Simulation summary

Mo$_4$Nb$_3$Li$_3$B$_{20}$ (Imm2) was studied in DFT-r2SCAN, where its direction-averaged CLTE at 300 K (full QHA with r2SCAN) equals 5.6 ×10⁻⁶ K⁻¹ and its degree of cancellation of the positive thermal expansivity contribution by negative-γ phonon modes at T = 300 K (r2SCAN meta-GGA) equals 0.00 %.
Within DFT-r2SCAN, InTaS2 (P-6m2) is found to have a direction-averaged CLTE at 300 K (full QHA with r2SCAN) of 17.9 ×10⁻⁶ K⁻¹ and a degree of cancellation of the positive thermal expansivity contribution by negative-γ phonon modes at T = 300 K (r2SCAN meta-GGA) of 4 %.